Computed values

At the HSE06 level, Al₂La₂O₂SSe₃ (space group Pmc2₁) shows a calculated energy gap of 2.50 eV.